Crystal, Space group, Method, Result
Ti2MoAu, Fm-3m, BEEF-vdW, cell volume 261.9 Å³; number of formula units Z 4
RuCoP, "Pnma, no. 62", r2SCAN+rVV10, cell volume (12 atoms) 149.9 Å³; volume per atom 12.49 Å³
Sn2In2Ag2Au3, "Imm2, no. 44", DFT-PBE, cell volume 427.0 Å³; number of formula units Z 2
Y7GeVW7O32, P1, r2SCAN+U, cell volume (48 atoms) 592.8 Å³; volume per atom 12.35 Å³
Rh2IrTa3Zr6, "Cmmm, no. 65", r2SCAN+D3(BJ), cell volume (Z = 2) 447.9 Å³
AlZr2Sb2, "Cmce, no. 64", r2SCAN+rVV10, cell volume (40 atoms) 900.4 Å³
Cr2MgTe4, "Fd-3m, no. 227", r2SCAN+rVV10, cell volume (56 atoms) 1550 Å³
BaMgOS, Cmcm, DFT-r2SCAN, cell volume 327.4 Å³; number of formula units Z 4
Y3InN, Pm-3m, SevenNet-l3i5 (machine-learned potential), cell volume 112.6 Å³; number of formula units Z 1
Zr2WHfSi4, "Pm, no. 6", DFT (LDA), cell volume 127.2 Å³; number of atoms in the cell 8; volume per atom 15.91 Å³
CaYPd2Sn2, P-3m1, SOGGA, cell volume (Z = 1) 129.8 Å³
SnGeSi8C2, Cm, HSE12s, cell volume 426.7 Å³; number of atoms in the cell 24